DFT results

We ran r2SCAN on Ca2CuFeO3S in P4/nmm and found that its bulk over shear modulus is 2.01, its longitudinal sound speed is 6.50 km/s, its transverse sound speed is 3.55 km/s, its mean sound speed is 3.96 km/s, its Debye temperature is 495 K and its minimum lattice thermal conductivity is 1.3 W/(m K).